Computed values

Q: What does DFT (r2SCAN) give for RaCe2EuO6 [Pmc21]?
A: The mean Bader charge (Ra) is 1.58 e, the mean Bader charge (Ce) is 2.28 e, the mean Bader charge (Eu) is 1.79 e and the mean Bader charge (O) is -1.32 e.

Task: estimate the r²SCAN+rVV10 result for BiHgN [C2/m, monoclinic].
Answer: mean Bader charge (Bi) 0.15 e, mean Bader charge (Hg) -0.11 e and mean Bader charge (N) -0.05 e

Q: What does DFT (r2SCAN) give for double perovskite barium erbium niobate?
A: The mean Bader charge (Ba) is 1.59 e, the mean Bader charge (Er) is 2.17 e, the mean Bader charge (Nb) is 2.87 e and the mean Bader charge (O) is -1.37 e.

Q: What does DFT (r2SCAN) give for CsNaHgF6 [P312, trigonal]?
A: The mean Bader charge (Cs) is 0.96 e, the mean Bader charge (Na) is 0.91 e, the mean Bader charge (Hg) is 1.80 e and the mean Bader charge (F) is -0.61 e.